| compound | space group | theory | result |
|---|---|---|---|
| rhombohedral Fr2KV3F12 | R-3, no. 148 | r²SCAN+U | cell volume V (hexagonal axes) 933.7 Å³; number of formula units Z 3; volume per atom 17.29 Å³ |
| hexagonal Ti3Cr2Ge3 | P6_3/mcm, no. 193 | r2SCAN meta-GGA | cell volume V 241.6 Å³; number of formula units Z 2 |
| tetragonal Hf2ZrNbO8 | P-4m2, no. 115 | DFT (PBEsol) | cell volume V 128.9 Å³; number of atoms in the cell 12 |
| cubic Sc6In2O | Fm-3m, no. 225 | DFT (PBEsol) | cell volume V (Z = 4) 699.9 Å³ |
| rhombohedral TiPdS2 | R-3m, no. 166 | r2SCAN meta-GGA | cell volume V (hexagonal axes) 219.5 Å³; number of atoms in the cell 12 |
| monoclinic Li2PbGeSeS3 | Cm, no. 8 | DFT (PBEsol) | cell volume V 336.0 Å³; number of atoms in the cell 16 |
| monoclinic Li4SO3H4 | Pm, no. 6 | AM05 | cell volume V (12 atoms) 116.8 Å³ |
| BaGa5Si3 | P-1 | r2SCAN meta-GGA | cell volume V (Z = 8) 1570 Å³ |
| monoclinic La2Ga3Si2 | C2/m, no. 12 | r2SCAN meta-GGA | cell volume V 307.2 Å³; number of atoms in the cell 14 |
| orthorhombic Pd2B | Pnnm, no. 58 | r2SCAN meta-GGA | cell volume V 76.08 Å³; number of atoms in the cell 6 |
| Y2Sc2Si2N | I4/mmm | HSE06 hybrid DFT | cell volume V 274.8 Å³; number of formula units Z 2 |
| cubic NiOs3Al4 | Im-3m, no. 229 | rSCAN | cell volume V 210.0 Å³; number of atoms in the cell 16; volume per atom 13.12 Å³ |
| tetragonal SrZn2As2 | I4/mmm, no. 139 | r2SCAN meta-GGA | cell volume V 217.4 Å³; number of formula units Z 2 |
| monoclinic V3S4 (trivanadium tetrasulfide) | C2/m, no. 12 | BLYP | cell volume V (14 atoms) 236.6 Å³ |
| Ag3PdAu2Sn8 | Pm | PET-MAD-S 1.6 (machine-learned potential) | cell volume V (Z = 1) 328.8 Å³; volume per atom 23.48 Å³ |
| hexagonal BeSc2P2S | P-6m2, no. 187 | DFT (PBEsol) | cell volume V (6 atoms) 123.7 Å³ |
| bromoform (CHBr3) | P6_3, no. 173 | r²SCAN+D3(BJ) | cell volume V 238.3 Å³; number of atoms in the cell 10; volume per atom 23.83 Å³ |
| tetragonal Fe6SiGe | P4/mmm, no. 123 | SevenNet-0 (machine-learned potential) | cell volume V 91.46 Å³; number of formula units Z 1 |
| orthorhombic TiPtAu2 | Cmcm, no. 63 | DFT (PBEsol) | cell volume V 254.8 Å³; number of formula units Z 4 |
| orthorhombic WIBr2 | Cmcm, no. 63 | r²SCAN+U+rVV10 | cell volume V 519.4 Å³; number of formula units Z 4 |
| cubic Zr3Sc | Pm-3m, no. 221 | DFT (PBE) | cell volume V (Z = 1) 93.02 Å³ |
| Zr2I5Br | Amm2 | r²SCAN+D3(BJ) | cell volume V 603.0 Å³; number of formula units Z 2 |
| D022 MoNi3 | I4/mmm, no. 139 | r2SCAN meta-GGA | cell volume V (8 atoms) 92.45 Å³; volume per atom 11.56 Å³ |
| cubic Mo3Sb | Pm-3n, no. 223 | DFT (PBEsol) | cell volume V 129.6 Å³; number of atoms in the cell 8; volume per atom 16.20 Å³ |